compound & space group & method & result \\
\hline
CoCu6Ni2Pt3 & C2/m & SevenNet-0 (machine-learned potential) & cell volume V 308.6 Å³; number of atoms in the cell 24; volume per atom 12.86 Å³ \\
GaNiTa & P-62m & r2SCAN & volume of the unit cell (Z = 3) 126.5 Å³ \\
As3Na & R-3m & PBEsol & unit cell volume (hexagonal axes, 12 atoms) 396.6 Å³; volume per atom 33.05 Å³ \\
hexagonal InO3Y & P63cm & PBE+D3 & cell volume 423.6 Å³; number of formula units Z 6 \\
MnReS4 & P-1 & PBE+D3(BJ) & unit cell volume (Z = 2) 201.9 Å³ \\
AgGdMg & P-62m & r2SCAN & cell volume V 215.6 Å³; number of atoms in the cell 9 \\
Sc6PtAs2S3 & C2/m & r2SCAN & unit-cell volume 459.6 Å³; number of atoms in the cell 24 \\
As6GaIn3Sb2 & P3m1 & r2SCAN & unit cell volume 344.4 Å³; number of formula units Z 1; volume per atom 28.70 Å³ \\
Ca2CuSn & P4/mmm & r2SCAN & conventional cell volume (4 atoms) 99.68 Å³ \\
NbO6RbW & Imma & r2SCAN & volume of the unit cell (Z = 4) 557.3 Å³ \\
Ga16O29V2 & P321 & r²SCAN+rVV10 & volume of the unit cell (Z = 1) 487.4 Å³ \\
AgBiK2Rb3Sb & R3m & r2SCAN & cell volume V (hexagonal axes) 966.9 Å³; number of formula units Z 3 \\